Calculated properties

* InGa2AlP4 [Cm]: PET-MAD-S 1.6 (machine-learned potential) cell volume 345.3 Å³, number of formula units Z 2
* Mg2AsP3 [C2]: HSEsol+SOC cell volume (12 atoms) 259.7 Å³, volume per atom 21.64 Å³
* NaNCO [R-3]: AM05 cell volume (hexagonal axes, 72 atoms) 1373 Å³, volume per atom 19.07 Å³
* Pd2HfTaSe6 [P-1]: r²SCAN+rVV10 cell volume (40 atoms) 904.8 Å³, volume per atom 22.62 Å³
* CsK2Au3Br6 [C2/m]: PBEsol cell volume 1138 Å³, number of atoms in the cell 24, volume per atom 47.40 Å³
* Mg2SnSiN4 [Pc]: MACE-MPA-0 (machine-learned potential) cell volume 202.0 Å³, number of formula units Z 2
* RbAlO2 (rubidium aluminate) [Fd-3m]: LDA cell volume 504.0 Å³, number of formula units Z 8
* zinc-blende BeS [F-43m]: r²SCAN cell volume (8 atoms) 115.6 Å³
* Zr2CO [R-3m]: r²SCAN cell volume (hexagonal axes, 12 atoms) 151.9 Å³
* Ga3V3N8 [P-6]: LDA cell volume 176.7 Å³, number of atoms in the cell 14
* C17H14ClNO2 [P-1]: r²SCAN+rVV10 cell volume 676.9 Å³, number of atoms in the cell 70
* Li4Co3NiO8 [R-3m]: PBEsol cell volume (hexagonal axes) 383.0 Å³, number of formula units Z 3
* PdCd2 [Pnma]: r²SCAN cell volume (12 atoms) 218.2 Å³
* Mo2SSe3 [P3m1]: PBE+D3(BJ) cell volume 228.4 Å³, number of formula units Z 2
* Mg6LaZr [P4/mmm]: TPSS cell volume 191.2 Å³, number of formula units Z 1, volume per atom 23.90 Å³
* La3Ni2Si2N3 [I4/mmm]: PBEsol cell volume (20 atoms) 311.4 Å³
* Zr2CoCu [Pm]: EAM (force field) (remark: doubtful: it relaxed to a cell whose proportions differ from the given one's by over 8%) cell volume (4 atoms) 64.93 Å³, volume per atom 16.23 Å³
* MgMnTe2 [P-4m2]: HSE06 cell volume (4 atoms) 132.2 Å³
* NbMo3 [Fm-3m]: r²SCAN cell volume 258.2 Å³, number of atoms in the cell 16
* W3GeV5 [Fmm2]: SevenNet-0 (machine-learned potential) cell volume 518.5 Å³, number of atoms in the cell 36, volume per atom 14.40 Å³
* CdMg2Se3 [Immm]: SG4 cell volume (Z = 2) 250.7 Å³
* AgCrO2 (silver chromite) [C2/m]: PBEsol cell volume (8 atoms) 92.15 Å³
* NaFeAs [P4/nmm]: PBE (remark: doubtful) cell volume 106.7 Å³, number of formula units Z 2
* ZrNi5 [Cmmm]: LDA cell volume 138.5 Å³, number of atoms in the cell 12, volume per atom 11.54 Å³